Computed values

ordered Ba0.75Sr0.25S (Pm-3m) | hybrid DFT (HSE06) (remark: doubtful: it includes the strain energy of another functional's geometry) | energy of mixing from SrS and BaS in the Fm-3m structure: 27.40 meV/atom